First-principles data

[r²SCAN] hexagonal Sr6GaN5 [#193]: a-axis CTE at 300 K = 11.4 ×10⁻⁶ K⁻¹, axial thermal expansivity (1/b)(db/dT) at 300 K = 11.4 ×10⁻⁶ K⁻¹, lattice thermal expansion coefficient (1/c)(dc/dT) at 300 K = 13.6 ×10⁻⁶ K⁻¹
[r²SCAN+U] LuNiO3 [P21/c]: a-axis CTE at 300 K = 10.3 ×10⁻⁶ K⁻¹, axial thermal expansivity (1/b)(db/dT) at 300 K = 4.9 ×10⁻⁶ K⁻¹, lattice thermal expansion coefficient (1/c)(dc/dT) at 300 K = 11.2 ×10⁻⁶ K⁻¹